Calculated properties

Compound	Symmetry	Theory	Computed VBM–CBM gap [eV]	observed
RbSb	P21/c, no. 14	DD-RSH-CAM with spin-orbit coupling	1.43	RbSb (phase not stated): band gap 0.88 eV
NaScSiS4	P21/m, no. 11	r2SCAN	2.21	-
CsCePdS3	P21/m	r²SCAN+rVV10	0.00	-
Ta2Ni4Zn3	P-3m1, no. 164	r2SCAN	0.00	-
BaSr7Mn2Ti6O24	Amm2	HSE06	2.23	-
Ti5NbRu6	Immm, no. 71	HSE06	0.00	-
Cs2PbThS4	P2/m, no. 10	HSE06	2.41	-
Pd2AuIn	Fm-3m, no. 225	HSE06	0.00	-